DFT-r2SCAN predicts that CdPbO₃ [Pnma] has a K0 of 146 GPa.
DFT-r2SCAN predicts that Mg9Si5 [R32] has a K0 of 61 GPa.
DFT-r2SCAN predicts that stannite-type SnHgCu₂Se₄ has a K0 of 60 GPa.
DFT-r2SCAN gives ZnHf₂C [Cmcm] a K0 of 146 GPa.
r2SCAN+D3(BJ) gives nitrogen(IV) oxide [P2₁/c] a K0 of 13 GPa. Measurements on NO2 (ionic nitrosonium nitrate, orthorhombic, Pna21) find a bulk modulus of 45.2 GPa (298 K, Birch-Murnaghan fit, extrapolated to zero pressure, X-ray diffraction compression).
DFT-r2SCAN gives Al₂PdCr [P4/mmm] a K0 of 131 GPa.
DFT-r2SCAN gives In₃Cd₂Li₃ [Immm] a K0 of 40 GPa.
r2SCAN+rVV10 gives CdCu₂GeTe₄ [I4̄2m] a K0 of 54 GPa.
PET-OMat-S+D3(BJ) (machine-learned potential) predicts that Hg₃Cd₄S₆Se [R3m] has a K0 of 56 GPa.
DFT-r2SCAN gives Ga₂In₅Sr [Immm] a K0 of 42 GPa.
r2SCAN+rVV10 gives InMgCuTe₃ [Cm] a K0 of 46 GPa.
SevenNet-0 (machine-learned potential) predicts that Ni₂Ir₃Fe [Cmmm] has a K0 of 304 GPa.